Crystal  Space group  System  Theory  Remark  Result
I4₁/amd ZrSiO₄(100)/I4̄2m Cu₂CdSnTe₄(101) interface  -  -  r2SCAN+rVV10 with HSE06 band edges  -  valence offset (film less substrate) -3.89 eV; conduction offset (film less substrate) 2.09 eV
Hf-Ni-Sn compound Hf₅NiSn₃  P6₃/mcm, #193  -  r2SCAN meta-GGA  -  field gradient Vzz (Sn) 9.47 ×10²¹ V/m²; field gradient's asymmetry (Sn) 0.79
LiSbF4  P213  (100) surface, ending in F over F, Sb and Li  r2SCAN meta-GGA  -  outer atoms move out from slab middle (F) 0.16 Å
Fe-Al compound FeAl₃  P4₂/mnm, #136  point defect Hᵢ, in the growth that favours it most  r2SCAN with HSE06 band edges  -  formation energy with Fermi level at valence band top (charge +1) 0.37 eV; formation energy with Fermi level at valence band top (charge -1) 1.37 eV
Al₄NSb₃  I4̄2m, #121  -  MACE-MPA-0 (machine-learned potential)  -  lowest optical phonon at the zone centre (negative if imaginary) 64.10 cm⁻¹
La-Rh-Cu compound La₈RhCu₂  C2/m, #12  -  r2SCAN meta-GGA  -  interband ε2 (0.5 eV) 83; interband ε2 (0.75 eV) 62; interband ε2 (1 eV) 50; interband ε2 (1.25 eV) 43; interband ε2 (1.5 eV) 35; interband ε2 (2 eV) 22
clinopyroxene MgGeO₃  C2/c, #15  point defect Ca_{Mg} (site 2 of 2), 1 in 8  optB88-vdW  doubtful: it includes the strain energy of another functional's geometry  substitution energy -0.85 eV
Mg-In compound Mg₅In₆  C2/m, #12  -  r2SCAN meta-GGA  -  mean Bader basin volume (Mg) 9.0 Å³; mean Bader basin volume (In) 36.3 Å³